First-principles data

Compound & Space group & System & Functional & Remark & Result \\
\hline
Sr$_2$InTaO$_6$ & C2/m & substitutional Sn on the In site & DD-RSH-CAM & - & transition level above valence band (+1/-1) 5.49 eV; transition level below conduction band (+1/-1) 1.61 eV \\
Sc$_2$In$_4$O$_9$ & P$\bar{3}$c1 & O vacancy, Wyckoff position 12g (0.04, 0.36, 0.92) & r2SCAN with HSE06 band edges & further charges may be stable & transition level above valence band (+2/+1) 2.65 eV; transition level below conduction band (+2/+1) 1.36 eV; transition level above valence band (+1/0) 2.77 eV; transition level below conduction band (+1/0) 1.24 eV \\
4H-SiC & - & substitutional Li on the C site, 2a position with (x, y, z) = (0, 0, 0.19) & HSE & further charges may be stable & transition level above valence band (0/-1) 2.19 eV; transition level below conduction band (0/-1) 0.96 eV \\
YAB (YAl$_3$(BO$_3$)$_4$) & - & substitutional Zr on the Y site & r2SCAN with HSE06 band edges & - & transition level above valence band (-2/-3) 7.21 eV; transition level below conduction band (-2/-3) 0.15 eV \\